Mn2AgZn9 in P4/mmm by r2SCAN -> unit cell volume 170.6 Å³, number of formula units Z 1
Al2CdSiP4 in Pc by r2SCAN -> unit cell volume (16 atoms) 334.7 Å³, volume per atom 20.92 Å³
Mg2SiGeAs4 in I-4 by SG4 -> unit cell volume 380.9 Å³, number of atoms in the cell 16, volume per atom 23.81 Å³
KCP in Cc by PET-OMat-S (machine-learned potential) (remark: doubtful: it relaxed to a cell whose proportions differ from the given one's by over 8%) -> unit cell volume 392.7 Å³, number of formula units Z 4